DFT results

Sc<sub>2</sub>Se<sub>3</sub> in Fddd, Mg<sub>Sc</sub>, Wyckoff position 16g (0.12, 0.12, 0.38), chemical potential limit giving the lowest defect formation energy by r²SCAN with HSE06 band edges -> formation energy at the VBM for charge state 0 0.90 eV, formation energy at the VBM for charge state -1 0.92 eV